Task: estimate the r²SCAN result for MgZn₃S₄ (space group P-43m, No. 215).
Answer: average Mg Bader charge 1.67 e, average Zn Bader charge 0.97 e and average S Bader charge -1.14 e